Calculated properties

compound & space group & method & result \\
\hline
ordered InP₀.₅Sb₀.₅ & P4̄m2, tetragonal & SCAN & volume of the unit cell 119.0 Å³; number of atoms in the cell 4 \\
Fe₄N & P4̄3m, cubic & MACE-MPA-0 (machine-learned potential) & volume of the unit cell (5 atoms) 54.60 Å³ \\
Cr₂NiAu₃Pd₂ & Fmmm, orthorhombic & r²SCAN & volume of the unit cell 490.1 Å³; number of formula units Z 4 \\
MnBi & P63/mmc & PET-OMat-S (machine-learned potential) & volume of the unit cell (Z = 2) 92.63 Å³ \\
KBaBi & P6̄2m, hexagonal & GGA-PBEsol & volume of the unit cell 372.3 Å³; number of atoms in the cell 9; volume per atom 41.37 Å³ \\
La₆Rh₃Pd & P2₁/m, monoclinic & GGA-PBEsol & volume of the unit cell (20 atoms) 555.4 Å³ \\
Ba2BiTaO6 & C2/m & HSE & volume of the unit cell (20 atoms) 313.6 Å³ \\
LaCuPO & R3̄m, rhombohedral & MACE-MPA-0 (machine-learned potential) & volume of the unit cell (hexagonal axes, 24 atoms) 419.6 Å³ \\